Ni$_7$Si [#225] by PBEsol+DMFT -> Sommerfeld coefficient γ 65.856 mJ/(mol K²)
Hf2VS6 [R-3], sheet, 1 layer by PBEsol+DMFT -> Sommerfeld coefficient γ 71.721 mJ/(mol K²)
BiSbTi$_2$Zr$_2$ [#107] by PBEsol+DMFT -> Sommerfeld coefficient γ 11.280 mJ/(mol K²)
ZrNi2Ag3 [P6/mmm], on the lattice of ZrNi2Zn3 by PBEsol+DMFT -> Sommerfeld coefficient γ 8.808 mJ/(mol K²)
PdS$_2$ (palladium disulfide) [#58] by PBEsol+DMFT -> Sommerfeld coefficient γ 4.320 mJ/(mol K²)
PtTiY [#129], using the YScPt cell parameters by PBEsol+DMFT -> Sommerfeld coefficient γ 9.048 mJ/(mol K²)
Ni$_4$P$_2$Y (001) surface [#136], film thickness 5.3 Å by PBEsol+DMFT -> Sommerfeld coefficient γ 22.638 mJ/(mol K²)
InPd$_3$ [#221], -0.8% [111] uniaxial strain by PBEsol+DMFT -> Sommerfeld coefficient γ 4.692 mJ/(mol K²)
TaNi2Al [Fm-3m], +0.5% biaxial strain in the (001) plane by PBEsol+DMFT -> Sommerfeld coefficient γ 5.532 mJ/(mol K²); vs observed: unstrained TaNi2Al (Heusler, Fm-3m): Sommerfeld coefficient 10.008 mJ/(mol K²)
LaTiGe [P4/nmm] by PBEsol+DMFT -> Sommerfeld coefficient γ 12.921 mJ/(mol K²)
C14 TiZn2 [P63/mmc], (10-10) surface, 8.6 Å film by PBEsol+DMFT -> Sommerfeld coefficient γ 21.522 mJ/(mol K²)
TiVO4 [P-421m] by PBEsol+DMFT -> Sommerfeld coefficient γ 45.282 mJ/(mol K²)